Computed values

[hybrid DFT (HSE06)] a-InGaZnO4, Re dopant on a Ga site, averaged over sites (remark: this method failed its lab check; a learned potential made the glass; often metastable): E(+1/0) - E_VBM = 2.95 eV, E_CBM - E(+1/0) = -0.28 eV
[hybrid DFT (HSE06)] Sr2In2O5 (C2/m), Sn on In's site: E(+1/0) - E_VBM = 3.01 eV, E_CBM - E(+1/0) = 0.02 eV
[r2SCAN+rVV10 with HSE06 band edges] La4N2Se3 (#15), interstitial H: E(+1/-1) - E_VBM = 1.76 eV, E_CBM - E(+1/-1) = 0.63 eV
[hybrid DFT (HSE06)] BaGaBO3F2 (#176), vacancy on the F sublattice: E(+1/-1) - E_VBM = 5.12 eV, E_CBM - E(+1/-1) = 2.09 eV
[DD-RSH-CAM] GaIn2Cu3Se6 (#5), N dopant on a Se site, 4c site (0.23, 0.13, -0.0): E(0/-1) - E_VBM = 0.04 eV, E_CBM - E(0/-1) = 1.34 eV
[DD-RSH-CAM] HgCu2GeSeS3 (#8), N dopant on a Se site: E(0/-1) - E_VBM = 0.87 eV, E_CBM - E(0/-1) = 0.39 eV
[PBE0] monoclinic ZrO2 (P21/c), Sc on Zr's site next to interstitial H: E(+1/0) - E_VBM = 0.77 eV, E(0/-2) - E_VBM = 4.66 eV
[DFT (r2SCAN)] cubic diamond (C), O on a lattice site next to Be on a lattice site: E(+1/0) - E_VBM = 0.08 eV, E(0/-1) - E_VBM = 1.70 eV, E(-1/-2) - E_VBM = 4.03 eV
[r2SCAN with HSE06 band edges] CsSiP2O7F (#4), As dopant on a Si site (remark: further charges may be stable): E(0/-1) - E_VBM = 3.46 eV, E_CBM - E(0/-1) = 3.81 eV
[DD-RSH-CAM] VTl3Se4 (#217), interstitial H: E(+1/0) - E_VBM = 0.56 eV, E_CBM - E(+1/0) = 2.03 eV
[hybrid DFT (HSE06)] defect chalcopyrite Ga2ZnS4, S on the Ga site, 2c site (0, 0.5, 0.25) (remark: further charges may be stable): E(-1/-2) - E_VBM = 2.99 eV, E_CBM - E(-1/-2) = 0.55 eV, E(-2/-3) - E_VBM = 3.00 eV, E_CBM - E(-2/-3) = 0.55 eV
[r2SCAN+rVV10 with HSE06 band edges] 2H-WSe2 (#194), B dopant on a Se site: E(0/-1) - E_VBM = 0.26 eV, E_CBM - E(0/-1) = 1.25 eV
[r2SCAN with HSE06 band edges] Zr7Ba2O16 (#148), O self-interstitial (remark: further charges may be stable): E(+2/0) - E_VBM = 1.08 eV, E_CBM - E(+2/0) = 4.34 eV, E(0/-1) - E_VBM = 2.10 eV, E_CBM - E(0/-1) = 3.32 eV, E(-1/-2) - E_VBM = 2.29 eV, E_CBM - E(-1/-2) = 3.13 eV
[hybrid DFT (HSE06)] m-HfO2, Sn dopant on a Hf site next to a Ba dopant on a Hf site: E(-1/-2) - E_VBM = 1.71 eV, E_CBM - E(-1/-2) = 3.97 eV
[hybrid DFT (HSE06)] Bi4Cu3La3 (#220), Zr dopant on a La site: E(+1/0) - E_VBM = 0.54 eV, E_CBM - E(+1/0) = 0.00 eV
[DFT (r2SCAN)] wurtzite GaN (P63mc), C on Ga's site next to Si on Ga's site: E(+2/+1) - E_VBM = 1.93 eV
[r2SCAN with HSE06 band edges] ordered Mg0.75Hg0.25S (#31), S on the Hg site: E(-1/-2) - E_VBM = 2.23 eV, E_CBM - E(-1/-2) = 0.99 eV
[r2SCAN with HSE06 band edges] BeHgSe2 (#122), F dopant on a Se site: E(+1/-1) - E_VBM = 1.16 eV, E_CBM - E(+1/-1) = 0.70 eV
[hybrid DFT (HSE06)] BaPdS2O8 (#12), interstitial H: E(+1/0) - E_VBM = 1.93 eV, E_CBM - E(+1/0) = 1.39 eV
[hybrid DFT (HSE06)] CsOH (#62), H self-interstitial: E(+1/-1) - E_VBM = 3.88 eV, E_CBM - E(+1/-1) = 1.54 eV
[hybrid DFT (HSE06)] SnKPS4 (#14), Sb dopant on a Sn site (remark: further charges may be stable): E(+1/-1) - E_VBM = 1.71 eV, E_CBM - E(+1/-1) = 0.84 eV
[r2SCAN+rVV10 with HSE06 band edges] AgAuTeSe3 (P21/m), Ag vacancy: E(0/-1) - E_VBM = 0.02 eV, E_CBM - E(0/-1) = 0.21 eV
[r2SCAN+rVV10 with HSE06 band edges] CuInGeSe4 (I-4), Se vacancy: E(+2/0) - E_VBM = 0.11 eV, E_CBM - E(+2/0) = 1.63 eV, E(0/-1) - E_VBM = 1.41 eV, E_CBM - E(0/-1) = 0.33 eV, E(-1/-2) - E_VBM = 1.52 eV, E_CBM - E(-1/-2) = 0.22 eV
[hybrid DFT (HSE06)] cubic Y2O3 (Ia-3), F on O's site next to Zr on Y's site: E(-1/-2) - E_VBM = 5.54 eV, E_CBM - E(-1/-2) = 0.12 eV
[hybrid DFT (HSE06)] Ga4CdP4S (#160), interstitial H: E(+1/-1) - E_VBM = 1.38 eV, E_CBM - E(+1/-1) = 0.98 eV
[hybrid DFT (HSE06)] anatase (TiO2), N dopant on an O site (remark: the host may rearrange around N_O(+7); N_O(+7) may not be converged): E(+7/+5) - E_VBM = 1.42 eV, E_CBM - E(+7/+5) = 2.22 eV
[r2SCAN+rVV10 with HSE06 band edges] AlInMgTe4 (#82), F dopant on a Te site (remark: further charges may be stable): E(+1/-1) - E_VBM = 1.05 eV, E_CBM - E(+1/-1) = 1.13 eV
[r2SCAN with HSE06 band edges] InGaO3 (R-3), Ga vacancy: E(-2/-3) - E_VBM = 2.40 eV, E_CBM - E(-2/-3) = 1.02 eV
[hybrid DFT (HSE06)] ZnMoTeO6 (P21212), Mo on Te's site: E(+2/+1) - E_VBM = 1.96 eV, E_CBM - E(+2/+1) = 2.17 eV, E(+1/0) - E_VBM = 2.53 eV, E_CBM - E(+1/0) = 1.60 eV, E(0/-1) - E_VBM = 3.19 eV, E_CBM - E(0/-1) = 0.94 eV
[DFT (r2SCAN)] a-HfSiO4, As dopant on an O site, averaged over sites (remark: the same calculation in HSE06 failed its lab check; a learned potential made the glass): E(+1/0) - E_VBM = 2.39 eV, E(0/-1) - E_VBM = 2.97 eV, E(+1/-1) - E_VBM = 2.68 eV
[r2SCAN with HSE06 band edges] IrF3 (R-3c), O on F's site: E(0/-1) - E_VBM = 2.37 eV, E_CBM - E(0/-1) = 0.86 eV
[DD-RSH-CAM] S2I2O11 (#14), N dopant on an O site, 4e Wyckoff site, (x, y, z) = (0.25, 0.22, 0.81): E(+1/0) - E_VBM = 1.73 eV, E_CBM - E(+1/0) = 4.37 eV, E(0/-1) - E_VBM = 3.24 eV, E_CBM - E(0/-1) = 2.86 eV